First-principles data

According to DFT-r2SCAN, Ca<sub>2</sub>OSe [P4/nmm] has a unit cell volume of 166.2 Å³, a number of formula units Z of 2 and a volume per atom of 20.78 Å³.
According to SevenNet-l3i5+D3(BJ) (machine-learned potential), HfTiO<sub>4</sub> [P2<sub>1</sub>] has a unit cell volume of 122.4 Å³ and a number of atoms in the cell of 12.
According to DFT-r2SCAN, BaTa<sub>2</sub>O<sub>6</sub> [P6<sub>3</sub>/mcm] has a unit cell volume (Z = 2) of 281.3 Å³.
According to DFT-PBE, GaInN<sub>2</sub> [Cm] has a unit cell volume of 219.8 Å³ and a number of formula units Z of 4.
At the DFT-r2SCAN level, SnSi<sub>2</sub>Ge [P3m1] shows a unit cell volume of 193.7 Å³, a number of atoms in the cell of 8 and a volume per atom of 24.21 Å³.
At the DFT-r2SCAN level, CaCu<sub>3</sub>SiGe<sub>3</sub>O<sub>12</sub> [R-3] shows a cell volume (hexagonal axes, Z = 3) of 548.1 Å³.
At the DFT-PBEsol level, PbNbNO<sub>2</sub> [P4/mmm] shows a cell volume (Z = 1) of 66.01 Å³.
According to DFT-HSE06, FePdNi [I4mm] has a unit cell volume of 78.13 Å³ and a number of formula units Z of 2.
According to optB88-vdW, Hf<sub>3</sub>TiO<sub>8</sub> [Immm] has a cell volume (24 atoms) of 287.9 Å³.
According to DFT-PBE, BaSrPt<sub>2</sub>Sb<sub>6</sub> [Amm2] has a unit cell volume (20 atoms) of 564.7 Å³.
At the DFT (LDA) level, MgCdF<sub>4</sub> [P4/mmm] shows a unit cell volume of 67.00 Å³ and a number of formula units Z of 1.
At the r2SCAN+rVV10 level, Mg<sub>3</sub>TiSe<sub>5</sub> [P2<sub>1</sub>/m] shows a unit cell volume of 1537 Å³, a number of atoms in the cell of 72 and a volume per atom of 21.35 Å³.
According to r2SCAN+rVV10, La<sub>2</sub>AgSe [Cmcm] has a conventional cell volume of 458.9 Å³ and a number of atoms in the cell of 16.
At the r2SCAN+rVV10 level, LiNb<sub>2</sub>Se<sub>4</sub> [P-3m1] shows a cell volume of 137.9 Å³ and a number of atoms in the cell of 7.
At the DFT-PBE level, MoCo2 [Fd-3m] shows a unit-cell volume (24 atoms) of 291.7 Å³.
At the r2SCAN+D3(BJ) level, Cs<sub>2</sub>GeF<sub>6</sub> [Fm-3m] shows a conventional cell volume of 710.6 Å³, a number of formula units Z of 4 and a volume per atom of 19.74 Å³.
According to MACE-MPA-0 (machine-learned potential), GaVO<sub>4</sub> [C2/m] has a volume of the unit cell (24 atoms) of 284.5 Å³ and a volume per atom of 11.85 Å³.
At the optB86b-vdW+U level, CsMg<sub>2</sub>GaSe<sub>4</sub> [I-42m] shows a volume of the conventional unit cell (16 atoms) of 455.6 Å³.
At the PET-OMat-S (machine-learned potential) level, antifluorite Mg<sub>2</sub>Si shows a unit-cell volume (12 atoms) of 258.0 Å³ and a volume per atom of 21.50 Å³.
According to DFT-r2SCAN, MoW3Au8 [Imm2] has a unit-cell volume of 401.7 Å³ and a number of formula units Z of 2.
According to DFT-PBEsol, InSbO<sub>4</sub> [Cmcm] has a volume of the conventional unit cell of 347.9 Å³ and a number of atoms in the cell of 24.
At the SevenNet-0 (machine-learned potential) level, Hf<sub>2</sub>VTiN<sub>4</sub> [Pmm2] shows a volume of the unit cell of 84.29 Å³, a number of atoms in the cell of 8 and a volume per atom of 10.54 Å³.
At the DFT-PBEsol level, Cs2Eu2AsSb [P4mm] shows a unit cell volume of 241.8 Å³ and a number of formula units Z of 1.
According to DFT-r2SCAN, YRhGe<sub>2</sub> [R-3m] has a cell volume V (hexagonal axes) of 223.1 Å³ and a number of formula units Z of 3.